TlHgIrF$_6$ (space group P$\bar{3}$1c, #163) by DFT (r2SCAN) -> average Bader volume per Tl atom 31.7 Å3, average Bader volume per Hg atom 21.6 Å3, average Bader volume per Ir atom 14.2 Å3, average Bader volume per F atom 15.6 Å3
LaRhAu$_2$ (space group I4/mmm, #139) by DFT (r2SCAN) -> Re ε$_r$ at 633 nm wavelength 5.4, optical dielectric constant (imaginary part, 633 nm) 31
ordered PbZnS$_{0.5}$Se$_{1.5}$ (space group R3m, #160) by DFT (r2SCAN) -> m$_h$* (harmonic average over directions) 0.584 m_e
SrMgPt2Si2 (space group P-3m1) by DFT (r2SCAN) -> mean density of states in a window of roughly ±0.2 eV centred on E$_F$ 0.350 states/eV per atom
hexagonal Zn(0001)/hexagonal ZrNi$_3$(0001) junction by r2SCAN+rVV10 -> interface separation energy 3.06 J/m^2, minimum distance across the interface d$_{min}$ 2.47 Å, ΔΦ (film relative to the substrate) -0.51 eV
MgSc2S4 (space group Fd-3m), interstitial S by hybrid DFT (HSE06) (remark: further charges may be stable) -> E(2+/0) - E$_{VBM}$ 0.48 eV, E$_{CBM}$ - E(2+/0) 2.15 eV
PdNi$_2$AgCu$_2$ (space group Cmmm, #65) by HSE03 (remark: doubtful; without LO-TO splitting) -> highest phonon wavenumber at q = 0 (without LO–TO splitting) 260 1/cm
ordered Sr$_{0.5}$Ca$_{0.5}$AlSiO$_4$F (space group C2, #5) by DFT (PBEsol) (remark: without LO-TO splitting) -> highest phonon wavenumber at q = 0 (without LO–TO splitting) 939 1/cm
CaPd2In (space group P63/mmc) by DFT (r2SCAN) -> ρλ along the worst axis 19.3 ×10⁻¹⁶ Ω m²
MgSnSb2 (space group I-42d), (110) surface by r2SCAN+rVV10 -> surface ionization energy 5.06 eV
MnAu$_9$Co$_2$ (space group P4/mmm, #123) by PET-OMat-S (machine-learned potential) -> lowest zone-centre optic mode frequency (negative when imaginary) 38.71 1/cm
CaCu$_6$Ge$_2$(113) surface (space group Cmcm, #63) by DFT (r2SCAN) -> γ$_{surf}$ 1.12 J/m^2
Sr3MoN4 (space group Pmn21) by r2SCAN with spin–orbit coupling -> energy separation of the spin-split valence bands 0.00 meV, SOC-induced conduction-band spin splitting 2 meV
Mg$_3$Cu$_4$Ga$_4$ (space group Immm, #71) by DFT (r2SCAN) -> average volume per atom 16.0 Å³/atom
CaNiSi (space group P2$_1$/c, #14) by DFT (r2SCAN) -> N(E$_F$) 0.29 per eV per atom
HgCd$_2$AuO$_4$ (space group C2/m, #12) by DFT (r2SCAN) -> ΔE$_f$ -0.74 eV/atom